Task: estimate the r²SCAN result for SrS$_{3}$ (space group P-42$_{1}$m).
Answer: band gap at 300 K in r2SCAN 1.50 eV